First-principles data

r²SCAN predicts that tetragonal Ra₂NdCu₂NbO₈ (No. 123) has a mean electron mass of 0.95 electron masses. r²SCAN gives Y<sub>2</sub>ZnGeO<sub>6</sub> (No. 148) a mean electron mass of 0.51 electron masses. r²SCAN+rVV10 gives (H3O)2C2O2N8 (C2/m) a mean electron mass of 2.40 electron masses. r²SCAN+D3(BJ) gives C<sub>6</sub>Br<sub>6</sub> (No. 14) ((100)-plane biaxial strain: -0.75%) a mean electron mass of 0.63 electron masses. r²SCAN gives Sr<sub>2</sub>InSbO<sub>6</sub> (No. 12) a mean electron mass of 0.35 electron masses. r²SCAN+rVV10 gives NaCmSe<sub>2</sub> (No. 166) a mean electron mass of 0.63 electron masses. GGA-PBEsol gives magnesium orthostannate (No. 12) a mean electron mass of 0.29 electron masses. r²SCAN+U gives Cs<sub>3</sub>SrMn<sub>2</sub>F<sub>9</sub> (No. 164) a mean electron mass of 0.47 electron masses.